DFT results

With r2SCAN, we obtain for LiBaPuO3 (P21/m) an effective mass of electrons along the crystallographic b axis of 0.41 m₀, a conduction-band effective mass at 8° from the c axis of 0.51 m₀ and an effective mass of electrons at an angle of 8° to the normal of the (100) plane of 5.1 m₀.
Calculations on ZnGeP2(110)/CuCl(110) with r2SCAN+rVV10 (remark: this method missed its lab check) yield a valence-band offset (ZnGeP2 minus CuCl) of -0.50 eV and a conduction-band offset (ZnGeP2 minus CuCl) of 0.01 eV.
Calculations on CaLaCoCu (Amm2) (on the lattice of CaLaIrCu) with PBEsol yield a lowest optical phonon frequency at Γ (imaginary shown as negative) of 62.15 cm⁻¹.
Calculations on HoCuS2 (Pnma) (at 300 K) with r2SCAN yield a wavenumber below which vibrational modes carry 50% of the heat current of 37 cm⁻¹ and a wavenumber below which vibrational modes carry 90% of the heat current of 84 cm⁻¹.
With r2SCAN, we obtain for Fe5Si (P4/mmm) a plasma energy ħω_p of 4.52 eV, a root-mean-square Fermi velocity of 4.31 ×10⁵ m/s, an electrical resistivity times electron MFP of 12.1 ×10⁻¹⁶ Ω m², a lowest Drude plasma frequency of 4.12 eV, a highest plasma frequency ωp in any direction of 4.70 eV and a product of resistivity and electron mean free path along the most favourable axis of 12.0 ×10⁻¹⁶ Ω m².
With r2SCAN+rVV10, we obtain for Cu2Mg5Cd3I18 (P321) an atomic volume of 32.9 Å³/atom.
Calculations on KTaBr6 (F-43m) with r2SCAN+rVV10 yield a number of 3p electrons per potassium atom in filled states of 6.0, a DOS-weighted average of E − E_VBM over occupied K 3p states of -12.64 eV, a number of 5d electrons per tantalum atom in filled states of 3.4, a number of 4p electrons per bromine atom in filled states of 5.3 and a DOS-weighted average of E − E_VBM over occupied Br 4p states of -1.76 eV.
With r2SCAN, we obtain for NaTiGe(PO4)3 (R-3) a dNN(P–O) of 1.52 Å, a dNN(Ge–O) of 1.86 Å, a dNN(Ti–O) of 1.90 Å and a dNN(Na–O) of 2.42 Å.
Calculations on ScHfTaO6 (P42nm) with r2SCAN yield a highest polar LO phonon frequency of 812 cm⁻¹.
With r2SCAN, we obtain for Y2NiPtGa4 (Amm2) an incompressibility of 108 GPa.
Calculations on a neutral V_Al center in Y3CuGa2Al3 (P31m) (27-atom cell) with HSE12s yield an average DOS within approximately ±0.4 eV of the Fermi level of 0.322 states/eV per atom.
With r2SCAN+rVV10, we obtain for La3ZnAlSe7 (P63) a single-crystal elastic constant C11 of 97.2 GPa, a single-crystal elastic constant C12 of 28.3 GPa, a single-crystal elastic constant C13 of 43.8 GPa, a single-crystal elastic constant C33 of 61.4 GPa and a single-crystal elastic constant C44 of 28.4 GPa.
Calculations on Mo6GaSi (Pm-3) with PBEsol yield a formation energy from the elements of -0.29 eV/atom.
Calculations on CsCuO2 (Cmcm) with r2SCAN+U yield a shear modulus G of 13 GPa and a modulus of elasticity of 34 GPa.
Calculations on As2O3 (P21) with r2SCAN+rVV10 and r2SCAN (remark: signs depend on the cell's orientation) yield a piezoelectric polarisation per unit strain, e14 of -0.03 C/m², a piezoelectric polarisation per unit strain, e16 of -0.02 C/m², a piezoelectric polarisation per unit strain, e21 of 0.01 C/m², a piezoelectric polarisation per unit strain, e22 of 0.43 C/m², a piezoelectric polarisation per unit strain, e23 of -0.03 C/m² and a piezoelectric polarisation per unit strain, e25 of -0.02 C/m².
Calculations on Sc8CAs3Te4 (R-3m) with r2SCAN yield a σ_abs/V for a small spherical nanoparticle in water at λ = 400–700 nm of 10 μm²/μm³ and a σ_abs/V for a small spherical nanoparticle in water at λ = 700–1350 nm of 6.1 μm²/μm³.